Calculated properties

We ran r2SCAN meta-GGA on CdZnSeS [P3m1] and found that its mean Cd Bader volume is 20.7 Å3, its mean Zn Bader volume is 14.6 Å3, its mean Se Bader volume is 31.0 Å3 and its mean S Bader volume is 29.5 Å3. We ran r2SCAN meta-GGA on ScTiPt2Cu2Al2 [P-4m2] and found that its mean Sc Bader volume is 9.9 Å3, its mean Ti Bader volume is 9.3 Å3, its mean Pt Bader volume is 26.8 Å3, its mean Cu Bader volume is 15.1 Å3 and its mean Al Bader volume is 7.9 Å3. When Ba2NiBi5 [I4mm] is calculated with r2SCAN+rVV10, the mean Ba Bader volume is 29.1 Å3, the mean Ni Bader volume is 21.3 Å3 and the mean Bi Bader volume is 38.1 Å3. We ran r2SCAN+rVV10 on BaAg2Te2Se6 [P-1] and found that its mean Ag Bader volume is 20.3 Å3, its mean Ba Bader volume is 27.1 Å3, its mean Te Bader volume is 24.2 Å3 and its mean Se Bader volume is 30.6 Å3. We ran r2SCAN+U+rVV10 on Ag3FeBr6 [P21] and found that its mean Ag Bader volume is 20.2 Å3, its mean Fe Bader volume is 12.6 Å3 and its mean Br Bader volume is 33.6 Å3. When BaYNiO4 [I4mm] is calculated with r2SCAN+U, the mean Ba Bader volume is 20.8 Å3, the mean Y Bader volume is 13.0 Å3, the mean Ni Bader volume is 7.8 Å3 and the mean O Bader volume is 12.6 Å3. We ran r2SCAN meta-GGA on LaBiO4 [P21/c] and found that its mean La Bader volume is 18.4 Å3, its mean Bi Bader volume is 13.0 Å3 and its mean O Bader volume is 14.5 Å3. When Hf4MnIn [C2/c] is calculated with r2SCAN meta-GGA, the mean Hf Bader volume is 19.5 Å3, the mean Mn Bader volume is 19.6 Å3 and the mean In Bader volume is 28.7 Å3. We ran r2SCAN meta-GGA on YNb6Sn6 [P6/mmm] and found that its mean Y Bader volume is 16.6 Å3, its mean Nb Bader volume is 17.6 Å3 and its mean Sn Bader volume is 26.0 Å3. When AgGa2Te4 [P-42m] is calculated with r2SCAN+rVV10, the mean Ag Bader volume is 24.6 Å3, the mean Ga Bader volume is 17.8 Å3 and the mean Te Bader volume is 39.0 Å3. We ran r2SCAN meta-GGA on CuInTi4Se8 [R3m] and found that its mean Cu Bader volume is 15.1 Å3, its mean In Bader volume is 20.8 Å3, its mean Ti Bader volume is 10.7 Å3 and its mean Se Bader volume is 29.1 Å3. When Ga2SiF6 [Pnnm] is calculated with r2SCAN meta-GGA, the mean Ga Bader volume is 25.4 Å3, the mean Si Bader volume is 2.3 Å3 and the mean F Bader volume is 14.7 Å3. We ran r2SCAN meta-GGA on TaRh6Pt5 [Cmmm] and found that its mean Ta Bader volume is 11.4 Å3, its mean Rh Bader volume is 14.0 Å3 and its mean Pt Bader volume is 16.1 Å3. When Mn2Ni [Pnma] is calculated with r2SCAN meta-GGA, the mean Mn Bader volume is 12.3 Å3 and the mean Ni Bader volume is 14.2 Å3. We ran r2SCAN meta-GGA on LaCo2SbN [Cmcm] and found that its mean La Bader volume is 19.6 Å3, its mean Co Bader volume is 13.3 Å3, its mean Sb Bader volume is 22.8 Å3 and its mean N Bader volume is 12.5 Å3. We ran r2SCAN+rVV10 on YBiTe3 [R3m] and found that its mean Y Bader volume is 16.6 Å3, its mean Bi Bader volume is 27.5 Å3 and its mean Te Bader volume is 42.8 Å3. When Rb4Hg2O [C2/m] is calculated with r2SCAN meta-GGA, the mean Rb Bader volume is 35.5 Å3, the mean Hg Bader volume is 52.5 Å3 and the mean O Bader volume is 22.6 Å3. When AuTi3S6 [R-3] is calculated with r2SCAN meta-GGA, the mean Au Bader volume is 19.8 Å3, the mean Ti Bader volume is 8.9 Å3 and the mean S Bader volume is 24.1 Å3. We ran r2SCAN+rVV10 on C15H15ClN2O3 [P-1] and found that its mean C Bader volume is 8.5 Å3, its mean H Bader volume is 6.5 Å3, its mean O Bader volume is 18.7 Å3, its mean N Bader volume is 12.6 Å3 and its mean Cl Bader volume is 30.1 Å3. We ran r2SCAN meta-GGA on W2MoCoB3 [Cmcm] and found that its mean W Bader volume is 12.8 Å3, its mean Mo Bader volume is 12.0 Å3, its mean Co Bader volume is 9.8 Å3 and its mean B Bader volume is 8.0 Å3. When Ti5NbMn4 [P4/mmm] is calculated with r2SCAN meta-GGA, the mean Ti Bader volume is 10.7 Å3, the mean Nb Bader volume is 21.9 Å3 and the mean Mn Bader volume is 17.2 Å3. We ran r2SCAN meta-GGA on FeNi2Al3 [P4/mmm] and found that its mean Fe Bader volume is 18.5 Å3, its mean Ni Bader volume is 17.5 Å3 and its mean Al Bader volume is 5.8 Å3. When Li4FeVTe2O12 [P1] is calculated with r2SCAN+U, the mean Li Bader volume is 2.9 Å3, the mean Fe Bader volume is 7.5 Å3, the mean V Bader volume is 6.4 Å3, the mean Te Bader volume is 8.7 Å3 and the mean O Bader volume is 12.8 Å3. We ran r2SCAN+rVV10 on Fr3TlAs [Cmcm] and found that its mean Fr Bader volume is 54.0 Å3, its mean Tl Bader volume is 45.4 Å3 and its mean As Bader volume is 46.7 Å3.